{"formula": "Ge3C", "sg": "#44", "xc": "GFN1-xTB (tight binding)", "volume of the unit cell (Z = 4) [Å³]": 291.0}
{"formula": "TiRu2Pt2Al3", "sg": "#99", "xc": "r²SCAN", "volume of the unit cell [Å³]": 112.8, "number of atoms in the cell": 8, "volume per atom [Å³]": 14.10}
{"formula": "Ba3TlN", "sg": "#62", "xc": "r²SCAN", "volume of the unit cell (20 atoms) [Å³]": 697.4}
{"formula": "Mn2FeGeN", "sg": "#140", "xc": "PET-OMat-S (machine-learned potential)", "volume of the unit cell (20 atoms) [Å³]": 216.2}
{"formula": "Ba3LaBiS6", "sg": "#167", "xc": "r2SCAN+rVV10", "volume of the unit cell (hexagonal axes, 66 atoms) [Å³]": 1890, "volume per atom [Å³]": 28.63}
{"formula": "Ti6Mo2CuNi3", "sg": "#107", "xc": "HSEsol", "volume of the unit cell (Z = 2) [Å³]": 334.5, "volume per atom [Å³]": 13.94}
{"formula": "Y2Co3Al", "sg": "#212", "xc": "r²SCAN", "volume of the unit cell [Å³]": 396.5, "number of formula units Z": 4}
{"formula": "InI", "sg": "#225", "xc": "r2SCAN+SOC", "volume of the unit cell (8 atoms) [Å³]": 339.0}
{"formula": "NbN", "sg": "#186", "xc": "MACE-MPA-0 (machine-learned potential)", "volume of the unit cell [Å³]": 51.84, "number of atoms in the cell": 4, "volume per atom [Å³]": 12.96}
{"formula": "Zr3Sb2", "sg": "#166", "xc": "HSE06", "volume of the unit cell (hexagonal axes, 30 atoms) [Å³]": 745.7}
{"formula": "Y2RhGeH3", "sg": "#38", "xc": "r²SCAN", "volume of the unit cell [Å³]": 190.5, "number of formula units Z": 2}
{"formula": "RhTi4Te10", "sg": "#12", "xc": "r2SCAN+rVV10", "volume of the unit cell [Å³]": 815.1, "number of formula units Z": 2}
{"formula": "PtCu3Al4", "sg": "#229", "xc": "MACE-MPA-0 (machine-learned potential)", "volume of the unit cell [Å³]": 217.4, "number of formula units Z": 2, "volume per atom [Å³]": 13.58}
{"formula": "TlCuSe", "sg": "#129", "xc": "HSE06", "volume of the unit cell [Å³]": 145.5, "number of atoms in the cell": 6}
{"formula": "IrSeBr", "sg": "#59", "xc": "r2SCAN+D3(BJ)", "volume of the unit cell (Z = 2) [Å³]": 139.5}
{"formula": "Ca2MgCo2", "sg": "#71", "xc": "HSE06", "remark": "doubtful", "volume of the unit cell [Å³]": 242.3, "number of formula units Z": 2}
{"formula": "SnHfSe3", "sg": "#11", "xc": "optB88-vdW", "volume of the unit cell [Å³]": 279.7, "number of atoms in the cell": 10}
{"formula": "AlIn3Se8", "sg": "#8", "xc": "PET-OMat-S+D3(BJ) (machine-learned potential)", "volume of the unit cell [Å³]": 593.4, "number of formula units Z": 2}
{"formula": "RbAgF6", "sg": "#148", "xc": "r²SCAN", "volume of the unit cell (hexagonal axes) [Å³]": 369.3, "number of formula units Z": 3, "volume per atom [Å³]": 15.39}
{"formula": "NiPt2", "sg": "#164", "xc": "r²SCAN", "volume of the unit cell (3 atoms) [Å³]": 42.39}
{"formula": "ZrS", "sg": "#129", "xc": "PBEsol", "volume of the unit cell (Z = 2) [Å³]": 69.22}
{"formula": "YLaN2", "sg": "P4/mmm", "xc": "PBE", "volume of the unit cell [Å³]": 67.86, "number of formula units Z": 1, "volume per atom [Å³]": 16.96}
{"formula": "AgCuHgSnSe4", "sg": "#82", "xc": "PBEsol", "volume of the unit cell (Z = 2) [Å³]": 410.6, "volume per atom [Å³]": 25.66}
{"formula": "cinnabar HgTe", "xc": "PBEsol", "volume of the unit cell [Å³]": 179.6, "number of formula units Z": 3}